DFT results

With r2SCAN with HSE06 band edges, we obtain for Mg on La's site in LaSeF (space group P63/mmc) (remark: further charges may be stable) a zero-phonon line for electron capture in charge state 0 of 2.22 eV, a reorganization energy for electron capture by the q = 0 defect of 0.55 eV, an average phonon energy ⟨ħω⟩ for electron trapping at a defect of charge 0 of 26 meV, a lower limit on the Huang–Rhys factor for electron capture by a center of charge 0 of 21.0, a classical ΔE_b for nonradiative electron capture at charge 0 of 1.28 eV and a photoluminescence peak energy for radiative recombination of a conduction-band electron with the defect in charge state 0 of 1.67 eV. With r2SCAN+rVV10 with HSE06 band edges, we obtain for a chlorine substitutional on oxygen (ClO) in BiO(NO₃) (bismuthyl nitrate) (space group Pcca, orthorhombic) (4c site (0, 0.51, 0.25)) (remark: further charges may be stable) a no-phonon line energy for hole trapping by the defect in charge state -1 of 2.11 eV, a reorganization energy for hole capture by the q = -1 defect of 1.33 eV, a mean phonon energy of the q → q + 1 hole-capture transition with q = -1 of 38 meV, a Huang–Rhys factor (lower bound) for hole capture in the -1 charge state of 35.0, a classical activation barrier to radiationless hole capture at a centre of charge -1 of 0.11 eV and a peak photon energy emitted if hole capture by the -1 charge state is radiative of 0.78 eV. With r2SCAN with HSE06 band edges, we obtain for a sulfur substitutional on fluorine (SF) in NH₄CsF₂ (space group Pnma, orthorhombic) (4c site (0.26, 0.25, 0.5)) (remark: further charges may be stable) a no-phonon line energy for hole trapping by the defect in charge state -1 of 4.33 eV, a reorganization energy for hole capture by the q = -1 defect of 1.38 eV, a mean phonon energy of the q → q + 1 hole-capture transition with q = -1 of 139 meV, a classical activation barrier to radiationless hole capture at a centre of charge -1 of 1.57 eV, a peak photon energy emitted if hole capture by the -1 charge state is radiative of 2.95 eV and an emission FWHM at room temperature for hole capture in charge state -1 of 1.04 eV. With r2SCAN with HSE06 band edges, we obtain for an aluminum substitutional on silicon (AlSi) in YSi₃N₅ (space group P2₁2₁2₁, orthorhombic) (site 4a: 0.04 0.96 0.04) (remark: further charges may be stable) a zero-phonon line for electron capture in charge state 0 of 4.16 eV, a reorganization energy for electron capture by the q = 0 defect of 0.82 eV, an average phonon energy ⟨ħω⟩ for electron trapping at a defect of charge 0 of 67 meV, a lower limit on the Huang–Rhys factor for electron capture by a center of charge 0 of 12.3, a classical ΔE_b for nonradiative electron capture at charge 0 of 3.43 eV and a photoluminescence peak energy for radiative recombination of a conduction-band electron with the defect in charge state 0 of 3.35 eV. With r2SCAN with HSE06 band edges, we obtain for a tellurium-on-sulfur antisite (TeS) in Al₂Ag₂TeS₃ (space group C2, monoclinic) (4c site (0.25, 0.29, 0.7)) a zero-phonon line for electron capture in charge state +1 of 2.09 eV, a reorganization energy for electron capture by the q = +1 defect of 0.16 eV, an average phonon energy ⟨ħω⟩ for electron trapping at a defect of charge +1 of 35 meV, a lower limit on the Huang–Rhys factor for electron capture by a center of charge +1 of 4.6, a classical ΔE_b for nonradiative electron capture at charge +1 of 5.64 eV and a photoluminescence peak energy for radiative recombination of a conduction-band electron with the defect in charge state +1 of 1.92 eV. Calculations on a nitrogen substitutional on oxygen (NO) in Mg₄Sb₂O₉ (space group P3̄c1, trigonal) (Wyck. 6f, x/a = 0.29, y/b = 0, z/c = 0.25) with r2SCAN with HSE06 band edges yield a no-phonon line energy for hole trapping by the defect in charge state -1 of 2.60 eV, a reorganization energy for hole capture by the q = -1 defect of 1.04 eV, a mean phonon energy of the q → q + 1 hole-capture transition with q = -1 of 61 meV, a Huang–Rhys factor (lower bound) for hole capture in the -1 charge state of 17.1, a classical activation barrier to radiationless hole capture at a centre of charge -1 of 0.58 eV and a peak photon energy emitted if hole capture by the -1 charge state is radiative of 1.56 eV. With r2SCAN with HSE06 band edges, we obtain for S on Si's site in Ag2BeSiS4 (space group I-4) a zero-phonon line for electron capture in charge state 0 of 1.85 eV, a reorganization energy for electron capture by the q = 0 defect of 0.86 eV, a photoluminescence peak energy for radiative recombination of a conduction-band electron with the defect in charge state 0 of 0.99 eV and an emission linewidth at room temperature for electron capture by the 0 charge state of 0.52 eV. Calculations on a mercury-site vacancy (VHg) in HgMgO₂ (space group R3̄m, rhombohedral) with r2SCAN with HSE06 band edges yield a no-phonon line energy for hole trapping by the defect in charge state 0 of 1.81 eV. Calculations on the hydrogen interstitial (Hᵢ) in CaF₂ (calcium fluoride) (space group Fm3̄m, cubic) with r2SCAN with HSE06 band edges yield a no-phonon line energy for hole trapping by the defect in charge state -1 of 5.73 eV, a reorganization energy for hole capture by the q = -1 defect of 2.10 eV, a mean phonon energy of the q → q + 1 hole-capture transition with q = -1 of 46 meV, a Huang–Rhys factor (lower bound) for hole capture in the -1 charge state of 45.9, a classical activation barrier to radiationless hole capture at a centre of charge -1 of 1.56 eV and a peak photon energy emitted if hole capture by the -1 charge state is radiative of 3.63 eV. With r2SCAN with HSE06 band edges, we obtain for a tin substitutional on gallium (SnGa) in α′-gallium(III) sulfide (space group Cc, monoclinic) (site 4a: 0 0.07 0) a no-phonon line energy for hole trapping by the defect in charge state 0 of 1.75 eV, a reorganization energy for hole capture by the q = 0 defect of 0.72 eV, a mean phonon energy of the q → q + 1 hole-capture transition with q = 0 of 29 meV, a Huang–Rhys factor (lower bound) for hole capture in the 0 charge state of 24.5, a classical activation barrier to radiationless hole capture at a centre of charge 0 of 0.37 eV and a peak photon energy emitted if hole capture by the 0 charge state is radiative of 1.03 eV. With r2SCAN with HSE06 band edges, we obtain for C on As's site in Ti2Ir2BiAs (space group Pm) (site 1a at 0.99 0 0.51) (remark: further charges may be stable) a zero-phonon line for electron capture in charge state 0 of 0.93 eV, a reorganization energy for electron capture by the q = 0 defect of 0.33 eV, an average phonon energy ⟨ħω⟩ for electron trapping at a defect of charge 0 of 21 meV, a lower limit on the Huang–Rhys factor for electron capture by a center of charge 0 of 15.8, a classical ΔE_b for nonradiative electron capture at charge 0 of 0.27 eV and a photoluminescence peak energy for radiative recombination of a conduction-band electron with the defect in charge state 0 of 0.60 eV. With r2SCAN with HSE06 band edges, we obtain for Al on Zr's site in Hf7ZrO16 (space group P-1) a zero-phonon line for electron capture in charge state 0 of 4.45 eV, a reorganization energy for electron capture by the q = 0 defect of 1.24 eV, an average phonon energy ⟨ħω⟩ for electron trapping at a defect of charge 0 of 51 meV, a lower limit on the Huang–Rhys factor for electron capture by a center of charge 0 of 24.3, a classical ΔE_b for nonradiative electron capture at charge 0 of 2.06 eV and a photoluminescence peak energy for radiative recombination of a conduction-band electron with the defect in charge state 0 of 3.21 eV. Calculations on a lead substitutional on silicon (PbSi) in alpha-quartz silica with r2SCAN with HSE06 band edges yield a no-phonon line energy for hole trapping by the defect in charge state -1 of 4.62 eV, a reorganization energy for hole capture by the q = -1 defect of 1.23 eV, a mean phonon energy of the q → q + 1 hole-capture transition with q = -1 of 81 meV, a Huang–Rhys factor (lower bound) for hole capture in the -1 charge state of 15.2, a classical activation barrier to radiationless hole capture at a centre of charge -1 of 2.32 eV and a peak photon energy emitted if hole capture by the -1 charge state is radiative of 3.39 eV. With r2SCAN with HSE06 band edges, we obtain for a magnesium substitutional on copper (MgCu) in CuLiO (space group I4/mmm, tetragonal) a no-phonon line energy for hole trapping by the defect in charge state 0 of 1.83 eV, a reorganization energy for hole capture by the q = 0 defect of 0.21 eV, a mean phonon energy of the q → q + 1 hole-capture transition with q = 0 of 60 meV, a Huang–Rhys factor (lower bound) for hole capture in the 0 charge state of 3.4, a classical activation barrier to radiationless hole capture at a centre of charge 0 of 3.22 eV and a peak photon energy emitted if hole capture by the 0 charge state is radiative of 1.63 eV. Calculations on interstitial Mg in HfO2 (space group Pca21) with HSE (remark: further charges may be stable) yield a no-phonon line energy for hole trapping by the defect in charge state +1 of 5.00 eV, a reorganization energy for hole capture by the q = +1 defect of 1.40 eV, a mean phonon energy of the q → q + 1 hole-capture transition with q = +1 of 56 meV, a Huang–Rhys factor (lower bound) for hole capture in the +1 charge state of 25.0, a classical activation barrier to radiationless hole capture at a centre of charge +1 of 2.31 eV and a peak photon energy emitted if hole capture by the +1 charge state is radiative of 3.60 eV. Calculations on a fluorine substitutional on sulfur (FS) in Ge₄SeS₃ (space group P1̄, triclinic) (2i site at (0.3, 0.81, 0.85)) with r2SCAN+rVV10 with HSE06 band edges yield a zero-phonon line for electron capture in charge state 0 of 0.87 eV, a reorganization energy for electron capture by the q = 0 defect of 0.23 eV, an average phonon energy ⟨ħω⟩ for electron trapping at a defect of charge 0 of 21 meV, a lower limit on the Huang–Rhys factor for electron capture by a center of charge 0 of 11.2, a classical ΔE_b for nonradiative electron capture at charge 0 of 0.44 eV and a photoluminescence peak energy for radiative recombination of a conduction-band electron with the defect in charge state 0 of 0.64 eV. With r2SCAN+rVV10 with HSE06 band edges, we obtain for a mercury-site vacancy (VHg) in cinnabar (mercury sulfide) (space group P3₂21, trigonal) a no-phonon line energy for hole trapping by the defect in charge state +1 of 1.27 eV and a mean phonon energy of the q → q + 1 hole-capture transition with q = +1 of 14 meV. Calculations on a nitrogen substitutional on oxygen (N_{O}) in VTaO₅ (space group P2₁/c, monoclinic) (site multiplicity 4, Wyckoff letter e, coordinates 0.2 0.25 0.37) with r2SCAN with HSE06 band edges yield a zero-phonon line for electron capture in charge state 0 of 1.92 eV, a reorganization energy for electron capture by the q = 0 defect of 1.10 eV, an average phonon energy ⟨ħω⟩ for electron trapping at a defect of charge 0 of 71 meV, a lower limit on the Huang–Rhys factor for electron capture by a center of charge 0 of 15.5, a classical ΔE_b for nonradiative electron capture at charge 0 of 0.15 eV and a photoluminescence peak energy for radiative recombination of a conduction-band electron with the defect in charge state 0 of 0.82 eV. Calculations on a lanthanum substitutional on calcium (LaCa) in WCaSr₂O₆ (space group P2₁/c, monoclinic) with r2SCAN with HSE06 band edges (remark: further charges may be stable) yield a no-phonon line energy for hole trapping by the defect in charge state 0 of 4.06 eV, a reorganization energy for hole capture by the q = 0 defect of 0.82 eV, a mean phonon energy of the q → q + 1 hole-capture transition with q = 0 of 82 meV, a Huang–Rhys factor (lower bound) for hole capture in the 0 charge state of 10.0, a classical activation barrier to radiationless hole capture at a centre of charge 0 of 3.20 eV and a peak photon energy emitted if hole capture by the 0 charge state is radiative of 3.24 eV. With r2SCAN+rVV10 with HSE06 band edges, we obtain for the hydrogen interstitial (Hᵢ) in InMgCuTe₃ (space group Cm, monoclinic) a no-phonon line energy for hole trapping by the defect in charge state 0 of 0.84 eV and a reorganization energy for hole capture by the q = 0 defect of 0.89 eV. With r2SCAN with HSE06 band edges, we obtain for an oxygen-site vacancy (VO) in Li₂HfO₃ (lithium hafnate) (space group C2/c, monoclinic) (8f lattice site located at 0.23, 0.42, 0.51) a no-phonon line energy for hole trapping by the defect in charge state +1 of 3.69 eV, a reorganization energy for hole capture by the q = +1 defect of 1.27 eV, a mean phonon energy of the q → q + 1 hole-capture transition with q = +1 of 58 meV, a Huang–Rhys factor (lower bound) for hole capture in the +1 charge state of 21.8 and a peak photon energy emitted if hole capture by the +1 charge state is radiative of 2.43 eV. With r2SCAN+rVV10 with HSE06 band edges, we obtain for a germanium substitutional on antimony (GeSb) in antimonselite (antimony selenide) (4c site (0.36, 0.25, 0.96)) a zero-phonon line for electron capture in charge state 0 of 1.12 eV, a reorganization energy for electron capture by the q = 0 defect of 0.38 eV, an average phonon energy ⟨ħω⟩ for electron trapping at a defect of charge 0 of 16 meV, a lower limit on the Huang–Rhys factor for electron capture by a center of charge 0 of 24.1, a classical ΔE_b for nonradiative electron capture at charge 0 of 0.35 eV and a photoluminescence peak energy for radiative recombination of a conduction-band electron with the defect in charge state 0 of 0.74 eV. Calculations on a molybdenum substitutional on arsenic (MoAs) in Ba₃(AsO₄)₂ (barium arsenate) (space group R3̄m, rhombohedral) with r2SCAN with HSE06 band edges yield a no-phonon line energy for hole trapping by the defect in charge state 0 of 4.56 eV, a reorganization energy for hole capture by the q = 0 defect of 1.48 eV, a mean phonon energy of the q → q + 1 hole-capture transition with q = 0 of 72 meV, a Huang–Rhys factor (lower bound) for hole capture in the 0 charge state of 20.6 and a peak photon energy emitted if hole capture by the 0 charge state is radiative of 3.08 eV. Calculations on a scandium-on-silicon antisite (ScSi) in thortveitite (scandium disilicate) (space group C2/m, monoclinic) with r2SCAN with HSE06 band edges yield a zero-phonon line for electron capture in charge state 0 of 5.12 eV, a reorganization energy for electron capture by the q = 0 defect of 0.97 eV, an average phonon energy ⟨ħω⟩ for electron trapping at a defect of charge 0 of 71 meV, a lower limit on the Huang–Rhys factor for electron capture by a center of charge 0 of 13.7, a classical ΔE_b for nonradiative electron capture at charge 0 of 4.44 eV and a photoluminescence peak energy for radiative recombination of a conduction-band electron with the defect in charge state 0 of 4.15 eV.